Computed values

compound  space group  functional  unit-cell volume [Å³]  number of formula units Z
Nb2WReS8  #6  rVV10  457.3  2